First-principles data

In2GeI8 in C2/m; r2SCAN+rVV10; E_above_hull 30 meV/atom; cohesive energy (E_coh) 2.41 eV per atom; mass density 4.79 g/cm3; DFT+SOC formation energy -0.490 eV per atom